According to revTPSS, C15 Cr2Nb has a formation energy of -0.01 eV/atom. Measurements on it find a formation enthalpy of -5 kcal/mol (298 K).

At the r²SCAN level, Al3Ge2O14SbSr3 in No. 150 shows a formation energy of -2.77 eV/atom.

At the rev-vdW-DF2 level, Se6TaTe2Ti3 in No. 187 shows a formation energy of -0.84 eV/atom.

According to r2SCAN+rVV10, Sr4Cd5La in P4/mmm has a formation energy of -0.34 eV/atom.

According to HSE06, Rb2KNF6 in Fm-3m has a formation energy of -1.45 eV/atom.

At the r²SCAN level, SrNi4Al8 intermetallic in No. 139 shows a formation energy of -0.49 eV/atom.

At the PET-OMat-S (machine-learned potential) level, orthorhombic Pd2Sn shows a formation energy of -0.54 eV/atom.

At the r2SCAN0 level, orthorhombic BaI2 in Pnma shows a formation energy of -2.21 eV/atom. Measurements on it find a formation enthalpy of -144 kcal/mol (PbCl2 type, 298 K).

At the r²SCAN level, Ti5WGa4 in P4/mmm shows a formation energy of -0.39 eV/atom.

At the r²SCAN level, O18Se5Te3 in No. 146 (remark: doubtful: it includes the strain energy of another functional's geometry) shows a formation energy of -0.71 eV/atom.

According to r²SCAN, TiFeCoSn in F-43m has a formation energy of -0.24 eV/atom.

At the r2SCAN+rVV10 level, ilmenite-type ZnTiO3 in R-3 shows a formation energy of -2.71 eV/atom. Experiment gives ZnTiO3 (R-3) a formation enthalpy of -309.1 kcal/mol (298 K).

At the PBEsol level, scheelite-type O4PbW shows a formation energy of -1.94 eV/atom. Measurements on it find a formation enthalpy of -1121.3 kJ/mol (tetragonal, 298 K).

According to revTPSS, the lanthanum iridium boride LaIr3B2 in No. 191 has a formation energy of -0.64 eV/atom.

At the r²SCAN level, Ag2AuS4Si in No. 121 shows a formation energy of -0.29 eV/atom.

According to r2SCAN+rVV10, SSb2SeTe in No. 12 (remark: doubtful: it includes the strain energy of another functional's geometry) has a formation energy of -0.25 eV/atom.